cubic Cd<sub>2</sub>Si in No. 225 was studied in HISS, where its unit cell volume (12 atoms) equals 263.4 Å³.